Q: What does r2SCAN+U give for Na3AgCrO5 [P2_1/m]?
A: The mass density is 3.30 g/cm3 and the energy above the lowest-energy combination of other phases is 50 meV per atom.